compound	space group	functional	result
Cs2Sb2Si	No. 72	r2SCAN+rVV10	unit cell volume (Z = 4) 843.6 Å³; volume per atom 42.18 Å³
tetragonal germanium disulfide	No. 122	r2SCANh	volume of the unit cell (Z = 4) 287.3 Å³
GeLa2Ru2Si	No. 74	PET-OMAD-S (machine-learned potential)	cell volume V 509.4 Å³; number of atoms in the cell 24
WAl	P4/nmm	MS1	unit cell volume (4 atoms) 61.11 Å³
α-bismuth ferrite	-	PBEsol	cell volume V (hexagonal axes, Z = 6) 363.3 Å³
Ba2Ga3Pt2Sn	No. 1	r²SCAN	volume of the conventional unit cell (8 atoms) 197.7 Å³; volume per atom 24.71 Å³
SbMnSe5	P21/m	rVV10	unit-cell volume 359.8 Å³; number of atoms in the cell 14
MoW2	No. 69	r²SCAN	cell volume V 189.8 Å³; number of formula units Z 4
Ag2AsCuSe4	No. 121	r²SCAN	unit-cell volume 389.3 Å³; number of atoms in the cell 16
lead metastannate	No. 99	PBEsol	conventional cell volume (5 atoms) 68.73 Å³; volume per atom 13.75 Å³
Br6MnRu	No. 12	rev-vdW-DF2	unit cell volume 418.5 Å³; number of formula units Z 2
Ir2OY6	No. 14	r²SCAN	unit-cell volume (18 atoms) 424.3 Å³
O7Sr3Zr2	No. 139	PBEsol	volume of the unit cell 353.6 Å³; number of formula units Z 2
AlAuSr2	No. 38	r²SCAN	cell volume V 254.0 Å³; number of formula units Z 2; volume per atom 31.75 Å³
CuLa2Pd	No. 123	r²SCAN	unit cell volume 97.90 Å³; number of formula units Z 1
Ni2Pd7Te	No. 12	PBEsol	conventional cell volume 867.6 Å³; number of atoms in the cell 60
MnNi2Pt	No. 47	PBE	unit cell volume 51.46 Å³; number of atoms in the cell 4
IrP3Pr3Sr	No. 166	PBEsol	cell volume (hexagonal axes, Z = 6) 1312 Å³
Au4CaP2	No. 136	PBEsol	unit cell volume 259.6 Å³; number of formula units Z 2
MoTe4W	No. 25	rev-vdW-DF2	cell volume (6 atoms) 174.4 Å³; volume per atom 29.07 Å³
Ga3Ru	No. 136	r²SCAN	unit-cell volume (Z = 4) 281.0 Å³; volume per atom 17.56 Å³
NbN	P-62m	r²SCAN	cell volume 68.77 Å³; number of atoms in the cell 6
Al4HoZr	No. 216	r²SCAN	unit cell volume (24 atoms) 447.6 Å³
ScSiV	No. 129	r²SCAN	conventional cell volume (Z = 2) 99.42 Å³